We ran r2SCAN + SOC on CrSn2F6 (C2/c) and found that its magnetocrystalline anisotropy K is 0.11 MJ/m³, its magneto-crystalline anisotropy energy E_MCA is 0.087 meV per magnetic atom, its anisotropy field Ba is 0.75 T, its magnetic hardness parameter is 1.03, its BH_max limit is 25 kJ/m³ and its spin magnetization is 0.35 T.
We ran r2SCAN + SOC on FeRuRh2 (P4/mmm) and found that its magnetocrystalline anisotropy K is -1.88 MJ/m³ and its magneto-crystalline anisotropy energy E_MCA is -0.63 meV per magnetic atom.